| compound | symmetry | functional | unit cell volume [Å³] | number of formula units Z |
|---|---|---|---|---|
| SrRhSn | P4/nmm | r²SCAN+SOC | 155.0 | 2 |